DFT results

hcp Ge; GGA-PBEsol; cell volume 36.50 Å³; number of atoms in the cell 2
LaB4 in P4/mbm; r²SCAN; cell volume 224.6 Å³; number of formula units Z 4; volume per atom 11.23 Å³
SrGe2 in I4/mmm; optB88-vdW; cell volume 177.3 Å³; number of formula units Z 2
Mo in Im-3m; LDA; cell volume (2 atoms) 30.10 Å³; volume per atom 15.05 Å³
Li4La3Ge4 in Immm; r2SCAN+rVV10; cell volume 468.2 Å³; number of formula units Z 2
C2H4S2 in Pna21, #33; PET-OMAD-S+D3(BJ) (machine-learned potential) (remark: doubtful: it relaxed to a cell whose proportions differ from the given one's by over 8%); cell volume 395.7 Å³; number of formula units Z 4; volume per atom 12.36 Å³
Ga23Si2As12P11 in P3m1; HSE; cell volume 1040 Å³; number of formula units Z 1
Ga2CS in P3m1, #156; PET-OMAD-S (machine-learned potential); cell volume 63.24 Å³; number of formula units Z 1
B1 YN; GGA-PBE; cell volume 117.4 Å³; number of formula units Z 4
Zn2PaNpO8 in C2/m; r²SCAN; cell volume (Z = 2) 309.4 Å³; volume per atom 12.89 Å³
Ti2SnC MAX phase in P63/mmc; RPBE; cell volume (8 atoms) 123.2 Å³
Sr-Hg compound SrHg2 in Imma, #74; r²SCAN; cell volume (12 atoms) 340.3 Å³; volume per atom 28.36 Å³
lithium silver chloride (LiAg4Cl5) in P-1, #2; GGA-PBE; cell volume 212.2 Å³; number of formula units Z 1; volume per atom 21.22 Å³
fcc Cu; GGA-PBEsol; cell volume (4 atoms) 45.84 Å³
Cr-Ag compound CrAg5 in C2/m, #12; GGA-PBEsol; cell volume 197.2 Å³; number of formula units Z 2
Zr3TeO8 in P-1; r²SCAN; cell volume 298.1 Å³; number of atoms in the cell 24
Sr3La2W2O12 in R-3; r2SCAN+rVV10; cell volume (hexagonal axes, 57 atoms) 801.4 Å³
lead tin titanium oxide (Pb2SnTiO6) in Amm2, #38; GGA-PBEsol; cell volume 261.9 Å³; number of atoms in the cell 20
RbKLi2Cd2Te4 in C222, #21; MACE-MPA-0 (machine-learned potential); cell volume 668.3 Å³; number of formula units Z 2
KVOSe in Pmm2, #25; GGA-PBEsol; cell volume (4 atoms) 88.89 Å³
Zr3V2C3N2 in I4/mmm, #139; GGA-PBEsol; cell volume 219.3 Å³; number of formula units Z 2
barium tin niobium oxide (BaSnNb2O8) in C2/m, #12; r²SCAN; cell volume 415.4 Å³; number of formula units Z 2; volume per atom 17.31 Å³
CaNi2Al in Fm-3m; r²SCAN; cell volume (16 atoms) 241.9 Å³
magnesium silver bismuth antimonide (Mg4AgBi2Sb3) in Pm, #6; GGA-PBE; cell volume (10 atoms) 292.7 Å³; volume per atom 29.27 Å³
calcium lead oxide (Ca3PbO4) in I4/mmm, #139; HSE; cell volume (16 atoms) 238.4 Å³; volume per atom 14.90 Å³
chromium nitride (Cr8N) in P42/mnm, #136; HISS; cell volume 188.6 Å³; number of atoms in the cell 18
Ag2CaSiS4 in I-42m; r2SCAN+rVV10; cell volume 331.5 Å³; number of formula units Z 2
In3PAs2 in Imm2; BLYP+D3(BJ); cell volume 336.7 Å³; number of atoms in the cell 12; volume per atom 28.05 Å³
Li2Ca2NdYF12 in C2; r2SCAN0; cell volume (Z = 2) 459.7 Å³
potassium protactinium plutonium telluride (K3PaPu2Te6) in C2/m, #12; r2SCAN+rVV10; cell volume (24 atoms) 879.4 Å³
Ta3W2Pt5 in P4/mmm; EAM (force field) (remark: doubtful: it relaxed to a cell whose proportions differ from the given one's by over 8%); cell volume (Z = 1) 165.8 Å³
titanium tin platinum selenide (TiSnPtSe6) in R3, #146; r2SCAN+D3(BJ); cell volume (hexagonal axes) 641.0 Å³; number of atoms in the cell 27